DFT results

formula	space group	case	functional	remark	result
NaRb3Cs2Cl6	C2/m	-	r2SCAN+rVV10	-	abs(CQ) for Na 0.695 MHz; max. NQR freq. (Na) 0.356 MHz
C4H8N2O2Se	P-1	under 4.5 GPa pressure	r2SCAN+D3(BJ)-ATM	-	CBM effective mass 3.51 m_e
Li5GeP3	P21/c	-	r2SCAN meta-GGA	-	hole effective mass along the b axis 0.39 m_e; effective mass of holes at 6° to the bc-plane normal 1.2 m_e; m* of holes at 6° from the c-axis 1.9 m_e
Hg3ZnTeSe3	Cm	-	DFT (PBEsol)	without LO-TO splitting	highest-frequency Γ mode without LO–TO splitting 204 1/cm
FeAl3Si2	Pbcn	dilute Nb solute	r2SCAN meta-GGA	it replaces Al	solution energy referenced to the solute chemical potential at saturation 1.96 eV; misfit volume ΔV 1.1 Å³ per solute atom
Sn2Cu3Ni6Sb	P-3m1	(10-10) face, thickness t = 3.6 Å	DFT (PBEsol)	-	surface energy γ 1.7 J/m^2
AuZrHf	P4/mmm	-	r2SCAN meta-GGA	-	shear modulus G 55.6 GPa; modulus of elasticity 147 GPa; Poisson's ratio (μ) 0.32; volumetric mass density 12.5 g/cc; bulk modulus 135 GPa; universal anisotropic index 0.68
sapphire (Al2O3)	-	Ga–N complex (GaAl–NO)	HSE06 hybrid DFT	Ga_Al–N_O(+4) may not be converged	defect magnetic moment μ in the q = +4 state 1 Bohr magnetons